First-principles data

F5 Rh1 in #15
functional: r²SCAN+rVV10
shear modulus: 17.7 GPa
Young's modulus: 43.5 GPa
Poisson ratio: 0.23
density: 4.43 g/cm³
hydrostatic bulk modulus: 22.8 GPa
universal anisotropy index: 2.1
experimental value: F5 Rh1 (P21/c): density = 3.95 g/cm³ (293 K)

Ag4 La1 Sc5 in #123
functional: DFT (r2SCAN)
shear modulus: 31.7 GPa
Young's modulus: 81.8 GPa
Poisson ratio: 0.29
density: 5.97 g/cm³
hydrostatic bulk modulus: 65.3 GPa
universal anisotropy index: 0.39

Al1 Mn4 Ti1 in #216
functional: DFT (r2SCAN)
shear modulus: 82.6 GPa
Young's modulus: 193 GPa
Poisson ratio: 0.17
density: 6.12 g/cm³
hydrostatic bulk modulus: 97.0 GPa
universal anisotropy index: 0.06

LaYSn6 in P4/mmm
functional: DFT (r2SCAN)
shear modulus: 21.9 GPa
Young's modulus: 58.7 GPa
Poisson ratio: 0.34
density: 7.29 g/cm³
hydrostatic bulk modulus: 60.7 GPa
universal anisotropy index: 1.2

Au1 Pt3 Zn4 in #123
functional: DFT (r2SCAN)
shear modulus: 54.2 GPa
Young's modulus: 147 GPa
Poisson ratio: 0.36
density: 14.9 g/cm³
hydrostatic bulk modulus: 174 GPa
universal anisotropy index: 0.47

B4 Ca1 O7 in #31
functional: DFT (r2SCAN)
shear modulus: 124 GPa
Young's modulus: 288 GPa
Poisson ratio: 0.17
density: 3.35 g/cm³
hydrostatic bulk modulus: 144 GPa
universal anisotropy index: 0.13

Sc2O2S in P-3m1
functional: DFT (r2SCAN)
shear modulus: 80 GPa
Young's modulus: 204 GPa

Ag2 Cd1 S4 Si1 in #7
functional: DFT (r2SCAN)
shear modulus: 16 GPa
Young's modulus: 44 GPa

Al2 Au5 in #15
functional: DFT (r2SCAN)
shear modulus: 26.4 GPa
Young's modulus: 74.0 GPa
Poisson ratio: 0.40
density: 14.3 g/cm³
hydrostatic bulk modulus: 124 GPa
universal anisotropy index: 1.4
experimental value: Al2 Au5 (orthorhombic): density = 14.9 g/cm³

Sc2Te2S2O13 in P-1
functional: DFT (r2SCAN)
shear modulus: 33.9 GPa
Young's modulus: 79.7 GPa
Poisson ratio: 0.18
density: 4.01 g/cm³
hydrostatic bulk modulus: 39.2 GPa
universal anisotropy index: 0.98

Ca1 O5 V2 in #59
functional: r²SCAN+U
shear modulus: 48.9 GPa
Young's modulus: 122 GPa
Poisson ratio: 0.25
density: 3.69 g/cm³
hydrostatic bulk modulus: 70.4 GPa
universal anisotropy index: 1.1

As26 Ga27 N1 in #216
functional: DFT (r2SCAN)
shear modulus: 48.3 GPa
Young's modulus: 119 GPa
Poisson ratio: 0.23
density: 5.32 g/cm³
hydrostatic bulk modulus: 74.1 GPa
universal anisotropy index: 0.43